| compound | space group | theory | remark | result |
|---|---|---|---|---|
| lithium niobium oxide Li$_3$NbO$_4$ | Imma | r2SCAN meta-GGA | - | unit cell volume 376.6 Å³; number of atoms in the cell 32 |
| α-quartz SiO$_2$ | - | PET-OMat-S (machine-learned potential) | - | unit cell volume 119.6 Å³; number of formula units Z 3 |
| Hf-Zr-Mn-Zn compound Hf$_5$ZrMnZn$_5$ | Imm2 | SevenNet-0 (machine-learned potential) | - | unit cell volume 428.0 Å³; number of formula units Z 2 |
| Ta-Ni compound TaNi | Pm$\bar{3}$m | MS2 | - | unit cell volume 28.05 Å³; number of atoms in the cell 2 |
| HfGeSiN4 | I212121 | DFT (PBEsol) | - | unit cell volume (28 atoms) 307.8 Å³ |
| Ag$_6$STeBr$_2$ | C2 | PET-MAD-S 1.6 (machine-learned potential) | doubtful: it relaxed to a cell whose proportions differ from the given one's by over 8% | unit cell volume 490.8 Å³; number of formula units Z 2; volume per atom 24.54 Å³ |
| hafnium iron phosphide HfFe$_2$P$_2$ | Pnma | r2SCAN meta-GGA | - | unit cell volume 248.6 Å³; number of atoms in the cell 20; volume per atom 12.43 Å³ |
| monoclinic HfO2 | P21/c | SevenNet-l3i5+D3(BJ) (machine-learned potential) | - | unit cell volume 137.8 Å³; number of atoms in the cell 12; volume per atom 11.48 Å³ |
| HgZn4S4Te | R3m | Stillinger-Weber (force field) | - | unit cell volume (hexagonal axes) 680.7 Å³; number of formula units Z 3 |
| scandium indium nitride ScInN$_2$ | P4/mmm | SevenNet-0 (machine-learned potential) | - | unit cell volume 49.20 Å³; number of formula units Z 1; volume per atom 12.30 Å³ |
| zirconium palladium platinum germanide Zr$_4$PdPt$_3$Ge$_4$ | P$\bar{4}$3m | PET-MAD-S 1.6 (machine-learned potential) | - | unit cell volume 234.9 Å³; number of formula units Z 1 |
| KTlSeS | Ima2 | DFT (PBEsol) | - | unit cell volume 432.5 Å³; number of atoms in the cell 16 |